With HSE06, we obtain for tetragonal intermetallic Co4Pt [I4/m, No. 87] a magnetic moment of 8.68 μB per formula unit.
With r²SCAN, we obtain for NaVO3 [Cc] a magnetic moment of 0.00 μB per formula unit.